{"formula": "CaYPtGa", "sg": "Amm2", "xc": "r2SCAN meta-GGA", "convex hull distance ΔE_hull [meV per atom]": 70, "atomisation energy per atom [eV atom⁻¹]": 4.56, "electronic density of states at the Fermi level N(E_F) [per eV per atom]": 0.66, "bare Sommerfeld coefficient [mJ/(mol K²)]": 6.24, "ρ_calc [g cm⁻³]": 6.92, "SOC-corrected formation energy [eV atom⁻¹]": -0.873}
{"formula": "Ba2AgAl4Si3", "sg": "P-4m2", "xc": "r2SCAN meta-GGA", "convex hull distance ΔE_hull [meV per atom]": 91, "atomisation energy per atom [eV atom⁻¹]": 3.80, "electronic density of states at the Fermi level N(E_F) [per eV per atom]": 0.31, "bare Sommerfeld coefficient [mJ/(mol K²)]": 7.4, "ρ_calc [g cm⁻³]": 4.33}
{"formula": "CuFeO3", "sg": "R-3", "xc": "HSE06, harmonic", "vibrational entropy at 298 K (HSE06) [J/(mol K)]": 82.0, "upper-to-lower edge frequency ratio of the lowest phonon band gap (HSE06, 1 if no gap)": 1, "highest Γ-point phonon frequency without LO-TO splitting (HSE06) [cm^-1]": 645, "wavenumber of the largest imaginary mode at the HSE06 level (written as negative, 0 if absent) [cm^-1]": 0, "lowest HSE06 optical phonon frequency at Γ (negative if imaginary) [cm^-1]": 189, "average phonon frequency (HSE06) [cm^-1]": 370}
{"formula": "TbCu2Ge2", "sg": "I4/mmm", "xc": "r2SCAN meta-GGA", "convex hull distance ΔE_hull [meV per atom]": 0.0, "electronic density of states at the Fermi level N(E_F) [per eV per atom]": 0.23, "bare Sommerfeld coefficient [mJ/(mol K²)]": 2.65, "ρ_calc [g cm⁻³]": 8.59}
{"formula": "Co2Zn2SnGe", "sg": "Amm2", "xc": "PBEsol+DMFT", "Sommerfeld parameter γ [mJ/(mol K²)]": 11.886}
{"formula": "Cu2HgSiS4", "sg": "I-42m", "xc": "r2SCAN meta-GGA", "constant-volume heat capacity at 50 K [J/(mol K)]": 57.6, "constant-volume heat capacity at 100 K [J/(mol K)]": 105.6, "constant-volume heat capacity at 200 K [J/(mol K)]": 157.6, "constant-volume heat capacity at 298 K [J/(mol K)]": 177.6, "constant-volume heat capacity at 600 K [J/(mol K)]": 193.6, "constant-volume heat capacity at 1000 K [J/(mol K)]": 197.6}
{"formula": "Ni2RhPdGe2", "sg": "P4mm", "xc": "r2SCAN meta-GGA", "convex hull distance ΔE_hull [meV per atom]": 0.0, "atomisation energy per atom [eV atom⁻¹]": 4.87, "electronic density of states at the Fermi level N(E_F) [per eV per atom]": 0.36, "bare Sommerfeld coefficient [mJ/(mol K²)]": 5.16, "ρ_calc [g cm⁻³]": 9.92}
{"formula": "NiPdSb", "sg": "P4/nmm", "xc": "r2SCAN meta-GGA", "convex hull distance ΔE_hull [meV per atom]": 47, "atomisation energy per atom [eV atom⁻¹]": 4.03, "electronic density of states at the Fermi level N(E_F) [per eV per atom]": 0.67, "bare Sommerfeld coefficient [mJ/(mol K²)]": 4.74, "ρ_calc [g cm⁻³]": 9.75, "SOC-corrected formation energy [eV atom⁻¹]": -0.259}
{"formula": "CaNb2O4", "sg": "Pbcm", "xc": "harmonic phonons in HSE06 (as a correction to r2SCAN's)", "vibrational entropy at 298 K (HSE06) [J/(mol K)]": 107.1, "isochoric phonon heat capacity at 298 K (harmonic, HSE06 hybrid functional) [J/(mol K)]": 128.8, "upper-to-lower edge frequency ratio of the lowest phonon band gap (HSE06, 1 if no gap)": 1.09, "highest Γ-point phonon frequency without LO-TO splitting (HSE06) [cm^-1]": 727, "wavenumber of the largest imaginary mode at the HSE06 level (written as negative, 0 if absent) [cm^-1]": 0, "lowest HSE06 optical phonon frequency at Γ (negative if imaginary) [cm^-1]": 47}
{"formula": "BaBiO(AsO4)", "sg": "P-1", "xc": "r2SCAN meta-GGA", "lattice vibrational entropy at 50 K [J/(mol K)]": 26.4, "lattice vibrational entropy at 100 K [J/(mol K)]": 71.2, "lattice vibrational entropy at 200 K [J/(mol K)]": 146.4, "lattice vibrational entropy at 298 K [J/(mol K)]": 204.8, "lattice vibrational entropy at 600 K [J/(mol K)]": 325.6, "lattice vibrational entropy at 1000 K [J/(mol K)]": 423.2}
{"formula": "Sr2Fe2As2N", "sg": "C2/m", "xc": "PBEsol+DMFT", "Sommerfeld parameter γ [mJ/(mol K²)]": 15.344}
{"formula": "Y2Al3Si2", "sg": "C2/m", "xc": "r2SCAN meta-GGA", "heat capacity per unit mass at 300 K [J g⁻¹ K⁻¹]": 0.514, "electronic part of the specific heat [J/(mol K)]": 1.4}
{"formula": "ScNi2Ga7", "sg": "I4/mmm", "case": "on the lattice of ScPt2Ga7", "xc": "PBEsol+DMFT", "Sommerfeld parameter γ [mJ/(mol K²)]": 7.85}
{"formula": "TaNb2W5", "sg": "I4/mmm", "xc": "r2SCAN meta-GGA", "convex hull distance ΔE_hull [meV per atom]": 18, "atomisation energy per atom [eV atom⁻¹]": 7.65, "electronic density of states at the Fermi level N(E_F) [per eV per atom]": 0.42, "bare Sommerfeld coefficient [mJ/(mol K²)]": 7.84, "ρ_calc [g cm⁻³]": 16.13, "SOC-corrected formation energy [eV atom⁻¹]": -0.058}
{"formula": "HfCoRh2", "sg": "P4/mmm", "xc": "r2SCAN meta-GGA", "convex hull distance ΔE_hull [meV per atom]": 47, "atomisation energy per atom [eV atom⁻¹]": 6.11, "electronic density of states at the Fermi level N(E_F) [per eV per atom]": 0.49, "bare Sommerfeld coefficient [mJ/(mol K²)]": 4.56, "ρ_calc [g cm⁻³]": 12.51, "SOC-corrected formation energy [eV atom⁻¹]": -0.621}
{"formula": "amorphous Al52Ca35Si13 oxide", "xc": "r2SCAN+rVV10", "remark": "a learned potential made the glass", "phonon entropy at 300 K [k_B per atom]": 1.96, "ZPE [meV per atom]": 83.2}